Computed values

r²SCAN+rVV10 predicts that the (100) face of BaPd2Bi2 (P21/m) (terminated by Pd over BaPdBi) has an E_surf of 0.87 J m⁻².

r²SCAN with spin–orbit coupling predicts that negative charge carriers (e⁻) in monoclinic soda ash has a Seebeck coefficient (1e+18 cm⁻³ doping, 600 K) of -521 μV/K, a Seebeck coefficient (1e+19 cm⁻³ doping, 600 K) of -324 μV/K and a Seebeck coefficient (1e+20 cm⁻³ doping, 600 K) of -144 μV/K.

r²SCAN+rVV10 with HSE06 band edges predicts that cubic NbN(100) on top of Ag3PO4(100) (remark: this method failed a lab check: a barrier's change between two metals on one substrate) has an electron barrier height of 0.47 eV and a hole barrier height of 1.30 eV.

DFT (PBEsol) predicts that KS3 (C2) has an average distance from the S site to its first coordination shell of 2.072 angstrom.

DFT (r2SCAN) predicts that MgCuAu2 (P4/mmm) has a n(Cu 3d) per atom summed over filled states of 9.8, an occupied Cu 3d band centre relative to EF of -2.69 eV, a n(Au 5d) per atom summed over filled states of 9.8 and an occupied Au 5d band centre relative to EF of -5.11 eV.

DFT (r2SCAN) predicts that the (100) face of yttrium orthoaluminate (Cmcm) (terminated by 2 O over Y, from the bulk band edges) has a surface electron affinity χ of 1.13 eV.

DFT (r2SCAN) gives tetragonal lanthanum oxychloride an electron band mass of 0.82 mₑ.

BLYP predicts that o-terbium manganite (remark: in its own antiferromagnetic order; 4f moments left out) has a net spin moment of 0.00 μB per atom.